Simulation summary

Task: estimate the HSE06 hybrid DFT result for MgBeGe$_2$P$_4$ (C2).
Answer: volume per atom 19.6 Å³/atom

Task: estimate the r2SCAN with HSE06 band edges result for Be on B's site in γ-BiB3O6 (P21/c) (site 4e at 0.32 0.66 0.79) (remark: further charges may be stable).
Answer: 0–0 transition energy for electron capture starting from charge state 0 3.84 eV, relaxation energy for electron capture in charge state 0 1.38 eV, avg. phonon energy (e⁻ capture at q = 0) 89 meV, classical CC-diagram barrier to nonradiative electron trapping by a defect of charge 0 1.10 eV, PL peak position for radiative electron capture by the 0 charge state 2.46 eV and free-to-bound emission linewidth at 300 K (electron capture in charge state 0) 0.85 eV

Q: What does r2SCAN meta-GGA give for alpha-BeO?
A: The static ε$_r$ is 7.0.
As measured, it has a static permittivity of 6.7 (ceramic).

Task: estimate the HSE06 + SOC result for negative charge carriers (e⁻) in Ba$_2$PdH$_4$ (barium palladium hydride) (Pnma).
Answer: Seebeck coefficient at 600 K and a carrier concentration of 1e+18 cm⁻³ -671 μV K⁻¹, Seebeck coefficient at 600 K and a carrier concentration of 1e+19 cm⁻³ -474 μV K⁻¹, Seebeck coefficient at 600 K and a carrier concentration of 1e+20 cm⁻³ -282 μV K⁻¹ and Seebeck coefficient at 600 K and a carrier concentration of 1e+21 cm⁻³ -126 μV K⁻¹

Task: estimate the r2SCAN meta-GGA result for the Ca-La-Mg-In compound Ca$_2$LaMg$_2$In$_2$ (R$\bar{3}$m).
Answer: bare plasma frequency ω$_{pl}$ 2.41 eV, RMS Fermi velocity 3.84 ×10⁵ m/s, λ × ρ$_0$ 36.6 ×10⁻¹⁶ Ω m², lowest Drude plasma frequency 2.06 eV, max. plasma freq. 2.56 eV and best-axis ρλ 34.0 ×10⁻¹⁶ Ω m²

Q: What does PET-OMat-S (machine-learned potential) give for In$_2$GaAl$_2$Sb$_5$ (indium gallium aluminum antimonide) (R3m) (under an applied pressure of 1 GPa)?
A: The lowest q = 0 optical phonon frequency ν$_{opt}$ (minus sign if imaginary) is 25.29 cm^-1.

Q: What does r2SCAN+rVV10 give for TiSi(210) [Pnma] grown on BaMg$_2$Bi$_2$(10$\bar{1}$1) [P$\bar{3}$m1]?
A: The d$_{min}$ (film–substrate) is 2.63 angstrom and the dipole-induced potential shift at the interface is 0.984 eV.

Q: What does r2SCAN meta-GGA give for the Ta-Rh-Ir-Pd compound TaRhIrPd (Pmmm)?
A: The elastic modulus c$_{11}$ is 431 GPa, the elastic modulus c$_{12}$ is 226 GPa, the elastic modulus c$_{13}$ is 217 GPa, the elastic modulus c$_{22}$ is 430 GPa, the elastic modulus c$_{23}$ is 205 GPa and the elastic modulus c$_{33}$ is 419 GPa.

Task: estimate the r2SCAN+rVV10 with HSE06 band edges result for a N-site vacancy in C$_6$H$_{11}$N$_3$ (C2/c) (8f site at (0.22, 0.03, 0.06)).
Answer: zero-phonon line (ZPL) for hole capture at q = -1 2.87 eV, relaxation energy for hole capture in charge state -1 1.27 eV, emission maximum assuming radiative hole capture by a center of charge -1 1.60 eV and photoluminescence linewidth at 300 K for recombination of a valence-band hole with the defect in charge state -1 0.84 eV

Q: What does r2SCAN with HSE06 band edges give for V on Cu's site in AgCu2PS4 (Pmn21)?
A: The photoluminescence linewidth at 300 K for recombination of a valence-band hole with the defect in charge state 0 is 0.47 eV.

Task: estimate the r2SCAN meta-GGA result for the Sr-Sc-Zn compound SrSc$_2$Zn$_9$ (R$\bar{3}$m).
Answer: Sr 4d partial density of states at the Fermi level per eV per Sr atom 0.60, Sc 3d partial density of states at the Fermi level per eV per Sc atom 1.57 and Zn 3d partial density of states at the Fermi level per eV per Zn atom 0.011

Task: estimate the r2SCAN with HSE06 band edges result for a S-on-As antisite in Ga$_5$As$_3$S$_3$ (Pmm2) (Wyckoff 1c, x = 0.5, y = 0, z = 0.26, in the chemical potential limit that most favors the defect).
Answer: E$_f$(q = +1, E$_F$ = E$_{VBM}$) -0.33 eV, E$_f$(q = 0, E$_F$ = E$_{VBM}$) 1.36 eV and E$_f$(q = -1, E$_F$ = E$_{VBM}$) 3.11 eV